| formula | space group | theory | small-sphere absorption in water over the 400–700 nm range [μm²/μm³] | small-sphere absorption in water over the 700–1350 nm range [μm²/μm³] |
|---|---|---|---|---|
| Mg7Zn2Al2 | C2/m, no. 12 | r2SCAN | 5.6 | 1.4 |
| TiAs2 | I4/mcm, no. 140 | r2SCAN | 9.9 | 3.2 |